First-principles data

monoclinic Ag5AuF4 (Cm) | r2SCAN | maximum phonon frequency 347 cm^-1 | highest zone-center longitudinal optical phonon frequency 343 cm^-1 | phonon band centre 155 cm^-1 | Debye temperature from the first moment of the phonon density of states 296 K | largest gap in the phonon spectrum 0 cm^-1 | phonon zero-point energy EZP 28.7 meV/atom